DFT results

Q: What does DFT-PBE give for cubic SnNbO3 (No. 221)?
A: The volume of the conventional unit cell (Z = 1) is 67.68 Å³ and the volume per atom is 13.54 Å³.

Q: What does DFT-HSE06 give for rhombohedral HgZnTe2 (No. 160)?
A: The volume of the unit cell (hexagonal axes) is 385.3 Å³, the number of formula units Z is 3 and the volume per atom is 32.11 Å³.

Q: What does DFT-r2SCAN give for tetragonal ThMnZnGe2 (No. 131)?
A: The unit-cell volume is 189.5 Å³ and the number of formula units Z is 2.

Task: estimate the DFT-PBEsol result for orthorhombic CuCo6Pd (No. 38).
Answer: unit cell volume 178.0 Å³, number of atoms in the cell 16 and volume per atom 11.13 Å³

Task: estimate the OFR2 result for hexagonal ZrIrSn (No. 190).
Answer: volume of the conventional unit cell 341.1 Å³ and number of formula units Z 6

Task: estimate the r2SCAN+rVV10 result for orthorhombic SrGdAuTe2Se (No. 63).
Answer: volume of the conventional unit cell 682.1 Å³ and number of atoms in the cell 24

Task: estimate the DFT-PBEsol result for GeSb2Se4 (I-4m2).
Answer: unit cell volume 355.4 Å³ and number of formula units Z 2

Task: estimate the DFT-PBE result for tetragonal calcium titanium trioxide (No. 99).
Answer: unit cell volume (5 atoms) 63.73 Å³

Task: estimate the DFT-r2SCAN result for rhombohedral Ba2Pt6InGa (No. 166).
Answer: unit cell volume (hexagonal axes) 693.0 Å³ and number of formula units Z 3

Task: estimate the SevenNet-l3i5 (machine-learned potential) result for hexagonal MnCoGe.
Answer: cell volume V (Z = 2) 73.81 Å³

Task: estimate the r2SCAN+D4 result for tetragonal Bi3O2S3 (No. 139).
Answer: volume of the unit cell (Z = 4) 659.2 Å³ and volume per atom 20.60 Å³

Task: estimate the r2SCAN+rVV10 result for orthorhombic LaAgSb2 (No. 44).
Answer: unit cell volume 423.0 Å³, number of atoms in the cell 16 and volume per atom 26.44 Å³

Task: estimate the DFT-PBE result for cubic rubidium tin tribromide (No. 221).
Answer: conventional cell volume (5 atoms) 203.2 Å³

Q: What does DFT-r2SCAN give for hexagonal TiVC2 (No. 194)?
A: The conventional cell volume (8 atoms) is 76.00 Å³.

Task: estimate the DFT-PBEsol result for orthorhombic Mg2Cd2SSe2Te (No. 38).
Answer: conventional cell volume 443.6 Å³ and number of formula units Z 2

Task: estimate the PET-OMAD-S+D3(BJ) (machine-learned potential) result for 3R-MoSSe.
Answer: volume of the unit cell (hexagonal axes, 9 atoms) 155.6 Å³

Q: What does DFT-r2SCAN give for orthorhombic K5H4Cl (No. 71)?
A: The volume of the unit cell (Z = 2) is 499.2 Å³ and the volume per atom is 24.96 Å³.

Q: What does r2SCAN+rVV10 give for layered perovskite Ca3Ti2O7?
A: The volume of the unit cell is 566.4 Å³, the number of formula units Z is 4 and the volume per atom is 11.80 Å³.

Q: What does DFT-r2SCAN give for rhombohedral LuIn(BO3)2 (No. 148)?
A: The unit cell volume (hexagonal axes) is 326.4 Å³ and the number of atoms in the cell is 30.

Q: What does DFT-PBEsol give for tetragonal Ti6Co4CuAg (No. 139)?
A: The unit cell volume (24 atoms) is 325.8 Å³.

Task: estimate the PBE+U result for monoclinic AgMnSi2O6 (No. 15).
Answer: unit cell volume 468.4 Å³ and number of formula units Z 4

Task: estimate the DFT-PBEsol result for LaTaO4 (I-4m2).
Answer: volume of the conventional unit cell 192.0 Å³ and number of formula units Z 2

Q: What does r2SCAN+rVV10 give for W3MoTe2Se4S2 (P3m1)?
A: The conventional cell volume (12 atoms) is 253.2 Å³.

Task: estimate the r2SCAN+rVV10 result for rhombohedral PrCdPO (No. 166).
Answer: conventional cell volume (hexagonal axes) 475.2 Å³ and number of atoms in the cell 24

Task: estimate the SCAN+rVV10 result for CsCl-type PdCu.
Answer: unit cell volume 25.88 Å³, number of formula units Z 1 and volume per atom 12.94 Å³

Q: What does r2SCAN+rVV10 give for rhombohedral La3ScO6 (No. 148)?
A: The unit cell volume (hexagonal axes, Z = 6) is 981.6 Å³.

Task: estimate the DFT-r2SCAN result for monoclinic Sr3Ca2Pd2 (No. 12).
Answer: cell volume 482.2 Å³ and number of formula units Z 2

Task: estimate the DFT-PBEsol result for monoclinic SrLaPt4 (No. 12).
Answer: volume of the conventional unit cell (12 atoms) 271.9 Å³

Q: What does MS2 give for cubic Mn3Ge (No. 221)?
A: The cell volume V is 48.45 Å³ and the number of formula units Z is 1.

Q: What does PET-OMAD-S (machine-learned potential) give for ZrTa3Ga2 (Fmm2)?
A: The unit cell volume (Z = 4) is 413.7 Å³ and the volume per atom is 17.24 Å³.

Task: estimate the r2SCAN+rVV10 result for monoclinic ZnZrTe3 (No. 12).
Answer: unit-cell volume (Z = 4) 612.4 Å³ and volume per atom 30.62 Å³

Task: estimate the DFT-r2SCAN result for L10 NiFe.
Answer: unit cell volume 22.29 Å³ and number of atoms in the cell 2